formula, symmetry, case, functional, result
BaTe3, P-421m, (100) surface, DFT-r2SCAN, surface electron affinity (semilocal DFT) 4.33 eV; surface ionization energy (IE) calculated with a semilocal XC functional 5.46 eV
Rb₂KAgF₆, No. 87, -, r2SCAN shifted to the HSE06 gap, real part of the refractive index at 589 nm with the electric field perpendicular to c 1.61; refractive index at 589 nm for light polarized along c 1.63